compound & space group & functional & worst-axis resistivity scaling figure of merit ρ$_0$ × λ [×10⁻¹⁶ Ω m²] \\
\hline
AgScSbS$_4$ & Imma, orthorhombic & r2SCAN & 49.7 \\